Within r2SCAN+D4, vanadium oxyhydroxide (Pc) is found to have a net magnetic moment of 2.0 μB per formula unit. Within HSEsol, KMgInSb2 (P3m1) is found to have a net magnetic moment of 0.00 μB/formula unit. CuCdO2 (Pmma) was studied in r2SCAN+U, where its total magnetic moment per formula unit equals 0.00 μB. Cu₄GeO₄ (I4₁/a) was studied in r2SCAN meta-GGA, where its net moment per formula unit equals 0.00 μB. Cs₂O₄TlV (Imm2) was studied in r2SCAN meta-GGA, where its magnetic moment per formula unit equals 0.00 μB. AgCl₆Cs₂Tl (Fm3̄m) was studied in r2SCAN+rVV10, where its total spin moment equals 0.00 μB/formula unit. Within r2SCAN+rVV10, Hg₂MoP₂S₂ (P3̄m1) is found to have a magnetic moment of 0.00 μB/formula unit. AgCa₁₂Zn₆ (Im3̄) was studied in r2SCAN meta-GGA, where its total magnetic moment per formula unit equals 0.01 μB. Within r2SCAN meta-GGA, Sc2GaP (Cmcm) is found to have a magnetic moment of 0.00 μB per formula unit. Within r2SCAN0, Sr7Zr8Sb(BO3)16 (P1) (remark: the magnetic order is undecided) is found to have a net magnetic moment of 1.00 μB per formula unit. NaGaO2 (R-3m) was studied in r2SCAN meta-GGA, where its net moment equals 0.00 μB/formula unit. titanium(III) oxychloride (Pmmn) was studied in revPBE+D3, where its net moment equals 0.00 μB/formula unit. Within HSE06 hybrid DFT, K₃N₈Nb₄Rb (P4̄) is found to have a net moment per formula unit of 0.00 μB. Within r2SCAN meta-GGA, Ca4GdO(BO3)3 (Cm) (remark: in its own antiferromagnetic order) is found to have a total magnetic moment per formula unit of 0.00 μB. RbLiIrCl6 (P-31c) was studied in DFT (PBEsol) (remark: another spin order may be lower), where its total spin moment equals 1.00 μB/formula unit. Cl₃LiMg (R3c) was studied in r2SCAN meta-GGA, where its total spin moment per formula unit equals 0.00 μB. Within r2SCAN meta-GGA, Bi₃K₄O₁₂Sb (R3̄) is found to have a total spin moment of 0.00 μB per formula unit. Within DFT (PBE), 2H-gallium(II) sulfide is found to have a magnetic moment of 0.00 μB per formula unit. KCaAs (P63/mmc) was studied in HSEsol, where its total magnetic moment per formula unit equals 0.00 μB. Within r2SCAN meta-GGA, Y5Ir19P12 (P-62m) is found to have a net moment per formula unit of 0.00 μB. hexagonal molybdenum ditelluride was studied in r2SCAN+rVV10, where its total magnetic moment equals 0.00 μB per formula unit. AgLi₂PS₄ (Pmn2₁) was studied in HSE06+D3, where its net magnetic moment equals 0.00 μB/formula unit. Within r2SCAN meta-GGA, Au₂Pd₅ (C2/c) is found to have a magnetic moment of 1.28 μB per formula unit. Within optPBE-vdW, Al₂B₂Cr₃ (Cmmm) (remark: not the ground state) is found to have a magnetic moment of 2.86 μB per formula unit.